Computed values

BaZnO<sub>2</sub> (barium zincate) [P3<sub>1</sub>21] was studied in r2SCAN, where its average energy of the polar longitudinal-optic modes equals 51 meV.

Within r2SCAN+rVV10 and r2SCAN, GeSi2As3 [C2/m] is found to have an average energy of the polar longitudinal-optic modes of 32 meV.

CaAl<sub>2</sub>P<sub>2</sub> [P6<sub>3</sub>/mmc] was studied in r2SCAN, where its average energy of the polar longitudinal-optic modes equals 44 meV.

Within r2SCAN, BaTeO3 [P21/c] is found to have an average energy of the polar longitudinal-optic modes of 37 meV.

Sn<sub>3</sub>As<sub>4</sub> [P-43m] was studied in r2SCAN+rVV10 and r2SCAN, where its average energy of the polar longitudinal-optic modes equals 25 meV.

Within r2SCAN, Sc<sub>3</sub>AsO<sub>7</sub> [C222<sub>1</sub>] is found to have an average energy of the polar longitudinal-optic modes of 76 meV.

ordered Bi<sub>2</sub>Te<sub>2.5</sub>S<sub>0.5</sub> [Cm] was studied in r2SCAN+rVV10 and r2SCAN, where its average energy of the polar longitudinal-optic modes equals 15 meV.

Within r2SCAN+rVV10 and r2SCAN, CsTbS2 [P63/mmc] is found to have an average energy of the polar longitudinal-optic modes of 33 meV.

CuSiAsS [R3m] was studied in r2SCAN, where its average energy of the polar longitudinal-optic modes equals 43 meV.

Within r2SCAN, beta-sodium disulfide [P6<sub>3</sub>/mmc] is found to have an average energy of the polar longitudinal-optic modes of 28 meV.